First-principles data

According to r2SCAN+rVV10, a-Hf0.57Al0.43O0.71N0.71 (remark: a learned potential made the glass) has an average Z*(Al) of 2.90 e, an average Z*(Hf) of 4.63 e, an average Z*(N) of -2.98 e and an average Z*(O) of -2.43 e.

According to r2SCAN+rVV10, a-S50Ge35Sb15 (remark: a learned potential made the glass) has an average Z*(Ge) of 2.21 e, an average Z*(S) of -2.02 e and an average Z*(Sb) of 1.51 e.

At the r2SCAN+rVV10 level, amorphous In54Zn34Si6Sn6 oxide (remark: a learned potential made the glass) shows an average Z*(In) of 3.21 e, an average Z*(O) of -2.08 e, an average Z*(Si) of 3.28 e, an average Z*(Sn) of 3.85 e and an average Z*(Zn) of 2.14 e.

At the r2SCAN+rVV10 level, amorphous Ge34Ga24Se42 (remark: a learned potential made the glass) shows an average Z*(Ga) of 2.48 e, an average Z*(Ge) of 0.83 e and an average Z*(Se) of -2.08 e.